Simulation summary

trigonal Pt2Rh (P-3m1) by PET-OMAD-S (machine-learned potential) => unit cell volume (3 atoms) 43.48 Å³